First-principles data

Q: What does r2SCAN+rVV10 give for C8H9F8N4NiSb (No. 129)?
A: The electric field gradient V_zz at Ni is 9.38 ×10²¹ V/m², the η_Q(Ni) is 0.00, the size of the Ni NMR quadrupolar coupling C_Q is 36.7 MHz, the highest Ni NQR frequency is 18.4 MHz, the electric field gradient V_zz at Sb is -4.15 ×10²¹ V/m² and the η_Q(Sb) is 0.00.

Q: What does HSE06 give for SnMn2S4 (No. 65) (strained +1.5% in shear between [010] and [100]) (remark: without LO-TO splitting)?
A: The highest optical phonon frequency at Γ is 311 1/cm.

Task: estimate the r²SCAN result for Ir9CdMg2 (No. 44).
Answer: mean atomic volume 15 Å3/atom

Q: What does r²SCAN give for Mg4Pd3Au2 (C2/m)?
A: The elastic stiffness C11 is 151 GPa, the elastic stiffness C12 is 93.6 GPa, the elastic stiffness C13 is 70.5 GPa, the elastic stiffness C22 is 148 GPa, the elastic stiffness C23 is 80.7 GPa and the elastic stiffness C33 is 174 GPa.

Q: What does HSE06 give for Ni2Tl3F7 (No. 65)?
A: The calculated smallest direct band-gap energy E_g,dir is 4.06 eV and the calculated energy gap including spin-orbit interaction is 3.92 eV.

Q: What does r²SCAN give for Zn2NaRb3H8 (No. 164)?
A: The electric field gradient V_zz at Na is -0.103 ×10²¹ V/m², the η_Q(Na) is 0.00, the size of the Na NMR quadrupolar coupling C_Q is 0.259 MHz, the highest Na NQR frequency is 0.129 MHz, the electric field gradient V_zz at Zn is -3.58 ×10²¹ V/m² and the η_Q(Zn) is 0.00.

Q: What does r²SCAN give for NbNaO2F2 (No. 14) (at 300 kelvin)?
A: The intragrain lattice thermal conductivity along a for a grain size of 100 nm is 1.1 W m⁻¹ K⁻¹, the κ_L along b in a single 100 nm grain is 2.2 W m⁻¹ K⁻¹ and the lattice contribution to the thermal conductivity along c within one grain of size 100 nm is 2.6 W m⁻¹ K⁻¹.

Task: estimate the r2SCAN+rVV10 result for La4N2SeS2 (C2/m).
Answer: mean atomic volume 25 Å3/atom

Q: What does r2SCAN+rVV10 with HSE06 band edges give for P63/mmc RhTe(10-10) on Ibam Ba2ZnAs2(010) (remark: this method failed a lab check: a barrier's change between two metals on one substrate)?
A: The n-type barrier height is 0.90 eV and the p-type barrier height is 0.22 eV.

Task: estimate the MACE-MPA-0 (machine-learned potential) result for HfZrAl3 (C2) (4 + 4 superlattice).
Answer: formation enthalpy -0.5 eV per atom

Task: estimate the r²SCAN result for Ni6SiSb (No. 123).
Answer: mean atomic volume 11 Å3/atom

Task: estimate the r2SCAN+rVV10 result for Tl6Hg3Se2S (No. 12).
Answer: Hg 5d orbital occupancy per atom 9.9, centre of gravity of the occupied Hg 5d states with respect to the Fermi energy -7.47 eV, Tl 6s orbital occupancy per atom 1.8, centre of gravity of the occupied Tl 6s states with respect to the Fermi energy -5.66 eV, Tl 6p orbital occupancy per atom 1.3 and Se 4p orbital occupancy per atom 4.5

Q: What does r2SCAN+rVV10 and r2SCAN give for Ga2ZnTe2Se2 (No. 1) (remark: signs depend on the cell's orientation)?
A: The piezoelectric strain tensor component d21 is -0.3 pC/N, the piezoelectric strain tensor component d22 is 0.5 pC/N, the piezoelectric strain tensor component d23 is 0.0 pC/N, the piezoelectric strain tensor component d24 is -0.9 pC/N, the piezoelectric strain tensor component d25 is -1.3 pC/N and the piezoelectric strain tensor component d26 is 0.6 pC/N.

Q: What does r²SCAN give for IrCaGe (No. 14)?
A: The L* value is 72, the CIELAB a* (+ red, − green) is 4, the b* value is -1 and the C* is 5.

Task: estimate the r2SCAN+SOC result for holes in Al2BaTe4 (No. 125).
Answer: maximum power factor divided by relaxation time at 300 K 8.5 ×10¹⁰ W/(m K² s), maximum power factor divided by relaxation time at 600 K 21 ×10¹⁰ W/(m K² s) and maximum power factor divided by relaxation time at 900 K 27 ×10¹⁰ W/(m K² s)

Q: What does PBEsol give for Bi2BeCs4 (No. 166) (remark: doubtful)?
A: The orientationally averaged electronic relative permittivity ε_r,∞ is 5.617 and the isotropically averaged refractive index n(λ → ∞) is 2.370.

Q: What does r2SCAN+rVV10 give for C7H7BrN2O (No. 4)?
A: The H–N nearest-neighbor distance is 1.01 Å, the C–H nearest-neighbor distance is 1.08 Å, the C–O nearest-neighbor distance is 1.25 Å, the C–C nearest-neighbor distance is 1.39 Å and the C–Br nearest-neighbor distance is 1.90 Å.

Q: What does r2SCAN+rVV10 give for amorphous silicon zirconium oxynitride (Si0.9Zr0.1O0.348N1.101) (remark: a learned potential made the glass)?
A: The clamped-ion relative permittivity is 4.06 and the static dielectric constant κ is 9.12.

Q: What does r²SCAN give for Pt12Si5 (P4/n)?
A: The net magnetization is 0.0 μ_B/atom.

Task: estimate the HSE06 result for Ag2PbGeO4 (No. 23) (under an applied pressure of 12 GPa).
Answer: mean atomic volume 13 Å3/atom

Q: What does r2SCANh give for 1T-hafnium(IV) telluride (No. 164)?
A: The T_Debye is 154 K.

Task: estimate the r²SCAN result for RuMoNb4 (No. 123).
Answer: mean Bader basin volume V_Bader of Nb 15.8 Å³, mean Bader basin volume V_Bader of Mo 18.2 Å³ and mean Bader basin volume V_Bader of Ru 19.5 Å³

Q: What does HSE06 give for the (010) surface of Sn2BiSbTe5 (Cm) (12.4 Å film)?
A: The calculated band gap E_g is 1.0 eV.

Task: estimate the r2SCAN+rVV10 with independent particles and HSE06's gap result for Ga5As5H5IBr4 (No. 8).
Answer: polarization-dependent absorption edge shift 2.02 eV, high-frequency dielectric constant ε_∞ in the independent-particle approximation 5.72, photovoltaic efficiency limit for an absorber thickness of 500 nm 22.8 % and optical absorption coefficient α at 589 nm 3.66 per μm

Q: What does r2SCAN+SOC give for potassium hexafluoroosmate(V) (KOsF6) (No. 148)?
A: The largest on-site spin moment is 2.216 Bohr magnetons and the maximum absolute m_orb over all atomic sites is 0.097 Bohr magnetons.

Task: estimate the r2SCAN+rVV10 result for PuCl5F (Imm2).
Answer: average partial charge on plutonium by Bader partitioning 2.38 e, average partial charge on chlorine by Bader partitioning -0.33 e and average partial charge on fluorine by Bader partitioning -0.73 e

Q: What does r²SCAN give for CuAu4Ga2 (R-3m)?
A: The ρλ figure of merit along the worst transport axis is 13.7 ×10⁻¹⁶ Ω m².

Task: estimate the r2SCAN+SOC result for ScAsS3 (No. 62) (remark: The undoped crystal's own electrons and holes change the coefficient by 10 μV/K or more up to 10¹⁸ per cm³ at 900 K, and the second set's often at heavier doping and lower temperature too. Those values hang on the gap, and on giving electrons and holes the same relaxation time. r2SCAN usually makes a gap too narrow. HSE06 gives these bands a gap of 1.58 eV).
Answer: σ_aa/τ at zero doping and T = 600 K 0.00014 ×10¹⁸ per Ω m s, σ_aa/τ at zero doping and T = 900 K 0.0050 ×10¹⁸ per Ω m s, σ_b/τ (undoped, 600 K) 0.0015 ×10¹⁸ per Ω m s, σ_b/τ (undoped, 900 K) 0.075 ×10¹⁸ per Ω m s, conductivity-to-relaxation-time ratio (undoped, c direction, 600 K) 9.7e-05 ×10¹⁸ per Ω m s and conductivity-to-relaxation-time ratio (undoped, c direction, 900 K) 0.0033 ×10¹⁸ per Ω m s

Task: estimate the r2SCAN+SOC result for TiLaAsO2 (No. 63) (remark: The undoped crystal's own electrons and holes change the coefficient by 10 μV/K or more up to 10¹⁹ per cm³ at 300 K, up to 10²⁰ at 600 K and up to 10²⁰ at 900 K, and the second set's often at heavier doping and lower temperature too. Those values, of which some even have their sign reversed, hang on the overlap, and on giving electrons and holes the same relaxation time. r2SCAN can close a real gap. HSE06 gives these bands a gap of 0.04 eV).
Answer: intrinsic σ/τ at 300 K 6.5 ×10¹⁸ per Ω m s, intrinsic σ/τ at 600 K 11 ×10¹⁸ per Ω m s and intrinsic σ/τ at 900 K 16 ×10¹⁸ per Ω m s

Q: What does r²SCAN give for Zr6O (No. 162)?
A: The ħω_p (intraband, unscreened) is 2.87 eV, the minimum Drude plasma frequency over polarization directions is 2.37 eV, the lowest-energy plasmon is 9.42 eV, the plasmonic quality factor −ε_1/ε_2 at 633 nm is 0.06, the solar absorptivity of the opaque material is 41 % and the daylight transmittance of a 10 nm film is 18 %.

Q: What does r²SCAN give for Y3C2 (No. 167)?
A: The average partial charge on yttrium by Bader partitioning is 1.63 e and the average partial charge on carbon by Bader partitioning is -2.44 e.

Q: What does PBEsol give for FeMn2Ti3 (No. 123)?
A: The lowest optical-branch frequency at the BZ center (negative for an imaginary mode) is 112.1 1/cm.